Simulation summary

At the DFT-r2SCAN level, Sc<sub>4</sub>InGaO (space group Cmcm) shows an ε′(633 nm) of -0.74 and an ε″(633 nm) of 17. According to r²SCAN+rVV10, C<sub>12</sub>H<sub>12</sub>Br<sub>2</sub>N<sub>8</sub> (space group C2/c) has a mean net atomic charge of C from Bader analysis of 0.22 e, a mean net atomic charge of H from Bader analysis of 0.10 e, a mean net atomic charge of N from Bader analysis of -0.43 e and a mean net atomic charge of Br from Bader analysis of -0.17 e. According to DFT-HSE06, YZn<sub>3</sub>Co<sub>2</sub> (space group Cmmm) (remark: doubtful: the run may have ended in a false, metastable or unconverged electronic or spin state) has a lowest ω<sub>opt</sub>(Γ) (< 0 if imaginary) of -387.2 cm^-1. At the HSE06+BSE level, Rb3RhH6 (space group Fm-3m) (at 1.5 GPa) shows a n<sub>BSE</sub>(589 nm) of 2.010. According to DFT-r2SCAN, Hf<sub>11</sub>Co<sub>4</sub>Al<sub>9</sub> (space group Cmmm) has a n(Hf 5d) per atom summed over filled states of 3.2, a barycentre of the filled part of the Hf 5d band referenced to the Fermi energy of -2.41 eV, a n(Co 3d) per atom summed over filled states of 7.8, a barycentre of the filled part of the Co 3d band referenced to the Fermi energy of -2.38 eV, a n(Al 3p) per atom summed over filled states of 2.3 and a barycentre of the filled part of the Al 3p band referenced to the Fermi energy of -3.13 eV. At the DFT-r2SCAN level, CaIrGaSn (space group C2/m) shows a C<sub>44</sub> of 69.7 GPa, a C<sub>55</sub> of 42.8 GPa, a C<sub>66</sub> of 31.5 GPa, a C<sub>15</sub> of 4.2 GPa, a C<sub>25</sub> of -0.4 GPa and a C<sub>35</sub> of -4.1 GPa. According to DFT-r2SCAN, Ti12CoGa3 (space group Pmm2) has a g(E<sub>F</sub>) of 0.99 per eV per atom. According to r²SCAN+rVV10, Mg<sub>2</sub>(CH<sub>2</sub>O<sub>2</sub>N)(BO<sub>3</sub>) (space group C2) has a total magnetic moment per atom of 0.00 μ_B/atom.